Calculated properties

compound & case & theory & remark & (1+/0) level relative to the valence band maximum [eV] & (1+/0) level's depth below the conduction band minimum [eV] & (0/1-) level relative to the valence band maximum [eV] & (0/1-) level's depth below the conduction band minimum [eV] & (1-/2-) level relative to the valence band maximum [eV] & (1-/2-) level's depth below the conduction band minimum [eV] \\
\hline
amorphous Al$_{2}$HfO$_{5}$ & N at an interstitial site, site-to-site average & HSE & this method failed its lab check; a learned potential made the glass & 1.94 & 3.79 & 2.41 & 3.32 & 3.61 & 2.12 \\